DFT results

r²SCAN gives a pair made of Au on a lattice site and Se on a lattice site (Au_Si–Se_Si) in Si a lowest energy found at a separation of 3.85 Å relative to the nearest-neighbor pair (charge state -1) of 0.84 eV and a lowest energy found at a separation of 4.52 Å relative to the nearest-neighbor pair (charge state -1) of 1.18 eV.
r²SCAN predicts that a pair made of Ga on the Zn site and a Zn monovacancy (Ga_Zn–V_Zn) in InGaZnO4 (P2/m) (ordered alloy structure) has a lowest energy found at a separation of 4.61 Å relative to the nearest-neighbor pair (charge state -1) of 0.24 eV and a lowest energy found at a separation of 4.68 Å relative to the nearest-neighbor pair (charge state -1) of 0.17 eV.
r²SCAN gives a pair made of a substitutional F impurity at the O site and a substitutional In impurity at the Hf site (F_O–In_Hf) in baddeleyite-type HfO2 a lowest energy found at a separation of 3.57 Å relative to the nearest-neighbor pair (charge state 0) of 0.31 eV, a lowest energy found at a separation of 3.73 Å relative to the nearest-neighbor pair (charge state 0) of 0.36 eV, a lowest energy found at a separation of 3.92 Å relative to the nearest-neighbor pair (charge state 0) of 0.33 eV, a lowest energy found at a separation of 4.28 Å relative to the nearest-neighbor pair (charge state 0) of 0.33 eV, a lowest energy found at a separation of 4.52 Å relative to the nearest-neighbor pair (charge state 0) of 0.33 eV and a lowest energy found at a separation of 4.77 Å relative to the nearest-neighbor pair (charge state 0) of 0.32 eV.
r²SCAN predicts that a pair made of a substitutional B impurity at the Si site and a substitutional C impurity at the Si site (B_Si–C_Si) in β-Si3N4 has a lowest energy found at a separation of 3.89 Å relative to the nearest-neighbor pair (charge state -1) of -0.07 eV.
r²SCAN predicts that a pair made of In on a lattice site and P on a lattice site (In_Ge–P_Ge) in Ge has a lowest energy found at a separation of 4.01 Å relative to the nearest-neighbor pair (charge state 0) of 0.43 eV, a lowest energy found at a separation of 4.71 Å relative to the nearest-neighbor pair (charge state 0) of 0.53 eV and a lowest energy found at a separation of 5.68 Å relative to the nearest-neighbor pair (charge state 0) of 0.53 eV.